r2SCAN meta-GGA predicts that NbBeB (P63/mmc) has an electrical resistivity of a square nanowire 8 nm wide at 300 K (r2SCAN) of 45.7 micro-ohm cm.
vdW-DF-cx gives Zr3Al (Pm-3m) a B0 of 106 GPa.
rev-vdW-DF2 gives the Ta2Pd (110) surface (Fmmm) (slab thickness = 13.8 Å) (remark: doubtful: it includes the strain energy of another functional's geometry) a specific surface energy of 2.71 J m⁻².
HSE06 hybrid DFT predicts that AgMn2GaTe4 (I-42m) (remark: without LO-TO splitting) has a highest optical phonon frequency at Γ of 201 cm^-1.
HSE06 hybrid DFT predicts that In2B5N7 (Cm) has a theoretical widest gap in the density of states around EF of 1.683 eV and a theoretical occupied-unoccupied gap of 1.683 eV.
r2SCAN+U predicts that EuCrAmSnO6 (F-43m) has a europium 5d density of states at the Fermi energy per eV per europium atom of 0.016, a europium 4f density of states at the Fermi energy per eV per europium atom of 5.65, a chromium 3d density of states at the Fermi energy per eV per chromium atom of 0.015, an americium 6d density of states at the Fermi energy per eV per americium atom of 0.029, an americium 5f density of states at the Fermi energy per eV per americium atom of 3.69 and a tin 5s density of states at the Fermi energy per eV per tin atom of 0.00.
DFT (PBE) predicts that NiPS3 (C2/m) (remark: in its own antiferromagnetic order) has a magnetization M of 0.00 Bohr magnetons per atom.
r2SCAN meta-GGA predicts that CuAm3GeS7 (P63) has a size of the spin moment per copper atom with spin-orbit interaction included of 0.14 μB, a size of the spin moment per americium atom with spin-orbit interaction included of 5.72 μB and a total spin magnetization with SOC of 17.51 μB per formula unit.
r2SCAN meta-GGA gives β-CuB4O7 an EFG tensor eigenvalue Vzz for Cu of -15.6 ×10²¹ V/m², a ηQ(Cu) of 0.04, a Cu quadrupolar coupling magnitude of 83.2 MHz and a highest nuclear quadrupole resonance frequency of copper of 41.6 MHz.
r2SCAN+rVV10 gives C22H16Cl4CuS18 (P-1) an EFG tensor eigenvalue Vzz for Cu of -6.98 ×10²¹ V/m², a ηQ(Cu) of 0.05, a Cu quadrupolar coupling magnitude of 37.1 MHz and a highest nuclear quadrupole resonance frequency of copper of 18.6 MHz.
r2SCAN meta-GGA gives Nb3Mo (Immm) a cell volume per atom of 17.3 Å3/atom.
r2SCAN shifted to the HSE06 gap gives YAlO2S (P4mm) a long-wavelength index of refraction of 2.05, an optical dielectric constant of 4.22, a n at 589 nm of 2.10, a long-wavelength refractive-index anisotropy of 0.026, a Δn at 589 nm of 0.029 and a Vd of 32.
r2SCAN+U predicts that Bi2Fe2O7 (Fd-3m) has an average Bader volume per Bi atom of 16.4 Å3, an average Bader volume per Fe atom of 7.2 Å3 and an average Bader volume per O atom of 12.5 Å3.
r2SCAN meta-GGA gives Cu12VAs3S16 (R3c) an elastic shear modulus of 35 GPa and an elastic modulus of 91 GPa.
HSE06 hybrid DFT gives SbSe2 (C2/m) a theoretical smallest direct band-gap energy Eg,dir of 1.30 eV, a theoretical Eg^SOC of 1.14 eV and a theoretical min. direct gap (incl. SOC) of 1.19 eV.
r2SCAN+rVV10 with HSE06 band edges predicts that a TiNBr/arsenene van der Waals heterostructure (remark: unreliable, as it has next to no gap) has a conduction band offset of TiNBr with respect to arsenene of -1.510 eV.
DD-r2SCANH gives CaBi2SiO6 (R3) a theoretical electronic band gap of 4.41 eV.
r2SCAN meta-GGA predicts that Zr2Rh5AlB2 (P4/mbm) has a number of electrons in occupied 2p states per B atom of 2.5 and an occupied B 2p band center relative to the Fermi level of -4.82 eV.
r2SCAN meta-GGA gives ZnAl10O16 (R3m) (evaluated at temperature T = 600 K) a lattice component of thermal conductivity (κl) of 9.8 W m-1 K-1, a phonon thermal conductivity of the isotopically pure crystal of 9.9 W m-1 K-1, a polycrystalline lattice thermal conductivity (100 nm grain size) of 7.0 W m-1 K-1, a lattice heat diffusivity of 2.5 mm²/s, a ρc_v of 3.94 MJ/(m³ K) and a heat-capacity-weighted anharmonic phonon linewidth as a percentage of frequency of 1.9.
r2SCAN meta-GGA gives the defect chalcopyrite MnGa2Se4 (100) surface (a half layer of Se termination above MnGa2) a specific surface energy of 0.54 J m⁻².
DFT-LDA predicts that an isolated sheet of GeBi2S2Te2 (R3m) (1-layer-thick film) has an energy of cleavage of 0.35 J m⁻².
r2SCAN meta-GGA gives La2IrGa2 (C2/m) an electronic density of states N(EF) with SO coupling of 0.78 per eV per atom.
r2SCAN meta-GGA gives MnFeNi14 (P4/mmm) a DOS at the Fermi level of 1.05 per eV per atom.
MACE-MPA-0 (machine-learned potential) predicts that AlGa3NAs3 (Pm) (remark: without LO-TO splitting) has a highest optical phonon frequency at Γ of 544 cm^-1.
r2SCAN meta-GGA gives HgGe2SnSe4 (Cmmm) (in the HgGe2SnS4 lattice) a density of states N(E) averaged over approximately EF ± 0.2 eV of 0.251 states/eV per atom.
r2SCAN meta-GGA predicts that Y2Cu5Al5 (Pmmm) has a plasma frequency of 4.82 eV, a vF,rms of 7.11 ×10⁵ m/s, a product of electrical resistivity ρ and carrier mean free path λ of 15.6 ×10⁻¹⁶ Ω m², a ħω_p,min of 4.62 eV, a maximum plasma frequency of 5.15 eV and a product of bulk resistivity and mean free path (ρ0λ) along the optimal axis of 14.4 ×10⁻¹⁶ Ω m².
r2SCAN+rVV10 predicts that the (112) surface of La5AgSe8 (I-4) has a specific surface energy of 0.76 J m⁻².
r2SCAN+rVV10 predicts that CrSiSe3 (R-3) (evaluated at temperature T = 600 K) has a median speed of heat-carrying phonons along the highest-κ direction of 2.4 km s⁻¹ and a κ-weighted median phonon lifetime for transport along the most conductive direction of 18 ps.
r2SCAN+rVV10 with HSE06 band edges gives a MgCl2(0001)/Cu3TaS4(110) heterostructure a valence band offset of MgCl2 with respect to Cu3TaS4 of -4.33 eV and a conduction band offset of MgCl2 with respect to Cu3TaS4 of -0.176 eV.
r2SCAN+rVV10 gives NiAl(110) bonded to Ni2B(101) an interfacial work of separation of 4.09 J m⁻², a work of adhesion (lesser of the work of separation and twice the metal surface energy) of 4.00 J m⁻², a wetting angle of 0 degrees and an interface spacing of 1.72 Å.
r2SCAN meta-GGA gives SmSF (P4/nmm) a shortest Sm–F distance of 2.49 Å and a shortest Sm–S distance of 2.87 Å.
DFT (PBEsol) gives the BaCuCoF6 (100) surface (C2) (slab thickness = 8.4 Å) an average nearest-neighbour interatomic distance of 1.976 Å, a z_max − z_min of the slab's atomic positions of 7.391 Å and a minimum distance between any two atoms of 1.848 Å.